- intermetallic Fe4CoGa5 in P4/mmm, +2% biaxial strain in the (001) plane, other dimensions held: SevenNet-l3i5 (machine-learned potential) energy relative to the unstrained cell 7.697 meV/atom, mean in-plane stress, positive in tension 4.706 GPa
- PbB2SnO6 in R-3, +1% uniaxial strain along [0001]: optPBE-vdW energy relative to the unstrained cell 0.198 meV/atom, uniaxial stress, positive in tension 0.708 GPa
- indium aluminum phosphide (In5AlP6) in Pm, +1.5% biaxial strain in the (010) plane: MACE-MPA-0 (machine-learned potential) energy relative to the unstrained cell 4.739 meV/atom, mean in-plane stress, positive in tension 1.956 GPa
- Fe6PtPdNi2 in P4mm, -4.5% biaxial strain in the (001) plane: MACE-MPA-0 (machine-learned potential) energy relative to the unstrained cell 17.36 meV/atom, mean in-plane stress, positive in tension -6.415 GPa
- AlBAs2 in P-4m2, -1.5% biaxial strain in the (001) plane: PBEsol+D3(BJ) energy relative to the unstrained cell 4.615 meV/atom, mean in-plane stress, positive in tension -2.840 GPa
- intermetallic Ni3Ag3Sn2 in P4mm, -3.6% biaxial strain in the (001) plane: PET-OMat-S (machine-learned potential) (remark: doubtful: it relaxed to a cell whose proportions differ from the given one's by over 8%) energy relative to the unstrained cell 11.24 meV/atom, mean in-plane stress, positive in tension -3.751 GPa
- W2Ta3Ni in P4/mmm, +4.5% shear strain between [001] and [100]: MACE-MPA-0 (machine-learned potential) energy relative to the unstrained cell 7.162 meV/atom, shear stress 3.170 GPa
- copper zinc silicide (Cu2ZnSi2) in C2/m, +1% biaxial strain in the (001) plane: HSE06 hybrid DFT (remark: doubtful) energy relative to the unstrained cell 1.554 meV/atom
- Cs2PdF3Br in Amm2, -2.25% biaxial strain in the (001) plane, other dimensions held: DFT (PBEsol) energy relative to the unstrained cell 4.609 meV/atom, mean in-plane stress, positive in tension -1.277 GPa
- TlGaSSe in P3m1, +2.25% uniaxial strain along [1-100], other dimensions held: rev-vdW-DF2 energy relative to the unstrained cell 2.477 meV/atom, uniaxial stress, positive in tension 1.445 GPa
- CsCl-type RhIn in Pm-3m, +1.5% uniaxial strain along [111], other dimensions held: SevenNet-l3i5 (machine-learned potential) energy relative to the unstrained cell 2.399 meV/atom, uniaxial stress, positive in tension 2.923 GPa
- Zn3In2Se6 in R3, +0.75% uniaxial strain along [11-20]: MACE-MPA-0 (machine-learned potential) energy relative to the unstrained cell 0.245 meV/atom, uniaxial stress, positive in tension 0.394 GPa
- titanium oxide (Ti6O) in P-31m, +1% uniaxial strain along [0001]: GFN1-xTB (tight binding) energy relative to the unstrained cell 1.214 meV/atom, uniaxial stress, positive in tension 1.738 GPa
- SnGeSeTe in R3m, +2% biaxial strain in the (10-10) plane: DFT (PBEsol) energy relative to the unstrained cell 4.760 meV/atom, mean in-plane stress, positive in tension 1.412 GPa
- Pb4Cd2Se5Te in P-3m1, +1.5% biaxial strain in the (0001) plane, other dimensions held: PET-MAD-S 1.6 (machine-learned potential) energy relative to the unstrained cell 4.217 meV/atom, mean in-plane stress, positive in tension 1.553 GPa
- hafnium zirconium nickel sulfide (HfZrNiS4) in Cm, +2% biaxial strain in the (001) plane, other dimensions held: PET-OMat-S+D3(BJ) (machine-learned potential) energy relative to the unstrained cell 9.029 meV/atom, mean in-plane stress, positive in tension 3.708 GPa